Dy2FeC4 in No. 72 by r²SCAN → elastic modulus c44 55.1 GPa, elastic modulus c55 74.8 GPa, elastic modulus c66 45.2 GPa
Ca2InRuO6 in No. 14 by r²SCAN → elastic modulus c44 85.7 GPa, elastic modulus c55 66.8 GPa, elastic modulus c66 81.0 GPa, elastic modulus c15 -2.0 GPa, elastic modulus c25 6.6 GPa, elastic modulus c35 -7.7 GPa